[PET-OMAD-S (machine-learned potential)] SrPbSe2 (R-3m): cell volume (hexagonal axes) = 352.1 Å³, number of atoms in the cell = 12, volume per atom = 29.35 Å³
[PET-OMAD-S (machine-learned potential)] SrAg2Si2 (I4/mmm): cell volume = 195.3 Å³, number of formula units Z = 2
[r²SCAN+rVV10] SnTlPS4 (Pna21, No. 33): cell volume (28 atoms) = 690.2 Å³
[DFT (r2SCAN)] Zr7Hf6AsN12 (P-6m2, No. 187): cell volume = 322.7 Å³, number of atoms in the cell = 26
[DFT (r2SCAN)] Mg2SSe (P-4m2, No. 115): cell volume = 99.23 Å³, number of formula units Z = 1
[DFT (r2SCAN)] Cr2La2B3 (P-3m1, No. 164): cell volume = 128.5 Å³, number of formula units Z = 1, volume per atom = 18.35 Å³
[PET-OMat-S (machine-learned potential)] ordered Mg0.5Zn2.5Bi2 (P-42m, No. 111): cell volume (10 atoms) = 294.7 Å³
[r²SCAN+D3(BJ)-ATM] aluminium orthovanadate (Cmcm, No. 63): cell volume (24 atoms) = 256.0 Å³
[DFT (r2SCAN)] PtSrSe2 (C2/m, No. 12): cell volume = 216.4 Å³, number of atoms in the cell = 8
[DFT (r2SCAN)] Ni6ZrSc5 (Cmmm, No. 65): cell volume (Z = 2) = 378.0 Å³
[DFT (LDA)] delta-Ni2Al3 (P-3m1): cell volume = 64.79 Å³, number of atoms in the cell = 5
[rVV10] PbSb2Te4 (R-3m, No. 166): cell volume (hexagonal axes) = 727.5 Å³, number of formula units Z = 3
[PBEsol+SOC] half-Heusler PtMgSb: cell volume (12 atoms) = 246.3 Å³
[DFT (r2SCAN)] Co2Lu2Y2Mg3 (P2/m, No. 10): cell volume = 208.3 Å³, number of formula units Z = 1
[PET-MAD-S 1.6 (machine-learned potential)] aluminum orthotantalate (C2/m, No. 12): cell volume (Z = 4) = 282.0 Å³
[PET-OMat-S (machine-learned potential)] CaInLaGa (F-43m): cell volume (16 atoms) = 451.3 Å³, volume per atom = 28.21 Å³